monoclinic BaCuCrTe3 [P21/m] was studied in MACE-MPA-0 (machine-learned potential), where its unit cell volume equals 350.8 Å³ and its number of formula units Z equals 2. cubic Zn4TeSe3 [P-43m] was studied in Stillinger-Weber (force field), where its unit cell volume equals 194.5 Å³, its number of formula units Z equals 1 and its volume per atom equals 24.31 Å³. Within HSE06, trigonal CaGeSeO6 [P312] is found to have a unit cell volume of 104.1 Å³ and a number of formula units Z of 1. hexagonal LuAuO2 [P63/mmc] was studied in PBEsol+U+D3, where its unit cell volume equals 122.4 Å³ and its number of formula units Z equals 2. Within r2SCAN, orthorhombic C2A [Fmmm] is found to have a unit cell volume of 818.6 Å³, a number of formula units Z of 8 and a volume per atom of 11.37 Å³. Within vdW-DF3-opt1, AgZnAlS3 [Cm] is found to have a unit cell volume (Z = 2) of 244.7 Å³. GaBNP [P3m1] was studied in vdW-DF-cx, where its unit cell volume (Z = 1) equals 48.03 Å³ and its volume per atom equals 12.01 Å³. Rb2YScS4 [P-3m1] was studied in MS-PBEl, where its unit cell volume equals 213.9 Å³, its number of atoms in the cell equals 8 and its volume per atom equals 26.74 Å³. Within PBEsol, cubic rhodium monotelluride [Pm-3m] is found to have a unit cell volume (2 atoms) of 36.12 Å³. Within HSE06, CaAg2S2 [P-3m1] is found to have a unit cell volume (Z = 1) of 104.5 Å³. Within r2SCAN, orthorhombic BaCaTi2O6 [Amm2] is found to have a unit cell volume (20 atoms) of 254.4 Å³. monoclinic NiSc2S4 [C2/m] was studied in BEEF-vdW (remark: not the ground state), where its unit cell volume (Z = 2) equals 283.4 Å³.